BaSe2 (barium diselenide) in P3_121, No. 152 by HSE06 -> computed least direct gap 1.32 eV
NaSi3BO8 in P-1 by r2SCAN+rVV10 -> computed least direct gap 6.11 eV
stannite copper cobalt tin sulfide by HSEsol -> computed least direct gap 1.72 eV
Cu2NiSnS4 (copper nickel tin sulfide) in P1, No. 1 by HSE06 -> computed least direct gap 1.24 eV
Ba2Gd2Si4O13 in C2/c, No. 15 by HSE06 -> computed least direct gap 6.65 eV
Fr4AuCl3 in Cmmm, No. 65 by HSE06 -> computed least direct gap 3.90 eV, computed band gap with spin-orbit coupling 3.55 eV, computed least direct gap with spin-orbit coupling 3.81 eV
cristobalite-type boron arsenate by HSE06 -> computed least direct gap 7.24 eV, computed band gap with spin-orbit coupling 6.85 eV
SnPO3F (tin(II) monofluorophosphate) in P2_1/c, No. 14 by HSE06 -> computed least direct gap 4.45 eV, computed band gap with spin-orbit coupling 4.43 eV, computed least direct gap with spin-orbit coupling 4.43 eV